DFT results

Within r²SCAN, Ni2GaSi3 (No. 224) is found to have a volumetric mass density of 5.64 g cm⁻³, an energy relative to competing phases of 10 meV per atom, a cohesive energy of 4.73 eV per atom and a Fermi-level density of states of 0.17 per eV per atom.
FeB-type titanium monosilicide was studied in rev-vdW-DF2, where its near-Fermi-level density of states (DOS, window half-width ≈ 0.2 eV) equals 0.309 states/eV per atom.
Within r2SCAN+D3(BJ)-ATM, RbHS (Cmcm) is found to have a V/N of 25.3 Å3/atom.
Within r2SCAN+SOC, the (110) surface of V3W (Fm-3m) (6.4 Å film) is found to have a near-Fermi-level density of states (DOS, window half-width ≈ 0.2 eV) of 1.349 states/eV per atom.
Within r²SCAN, Sr9Sn3O2 (01-12) (No. 164) is found to have a surface ionization potential of 1.97 eV.
Within r2SCAN+rVV10 with HSE06 band edges, the point defect Cd(Au) in Au2(SeO3)2(SeO4) (No. 36) (remark: further charges may be stable) is found to have an unpaired-spin count for q = 0 of 1 and an unpaired-spin count for q = -1 of 0.00.
Within OFR2, the point defect Ag(Ru) in RuCoCuAl (No. 216) (1-in-8 replacement) (remark: doubtful: it includes the strain energy of another functional's geometry) is found to have a ΔE_sub of 0.21 eV.
Within HSE06, Cs2Co3S4 (Ibam) is found to have a calculated E_g^dir of 2.96 eV.
Within r²SCAN, ThMn2Ge2 (No. 139) is found to have an E_form of -0.60 eV per atom.
Within HISS, Ba2O2Te (No. 12) is found to have a bulk modulus K of 46 GPa.
Within RPA@PBEsol, L12 TiCo3 (remark: doubtful: it includes the strain energy of another functional's geometry) is found to have an E_form of -0.19 eV per atom.
PbGe2Si3N8 (No. 166) was studied in r²SCAN, where its volumetric mass density equals 6.554 g cm⁻³, its average distance from each atom to its closest neighbor equals 1.915 Å, its unit cell dimension a equals 5.745 Å, its cell length c equals 14.59 Å and its average of the 6 shortest interatomic distances from the Pb site equals 2.150 Å.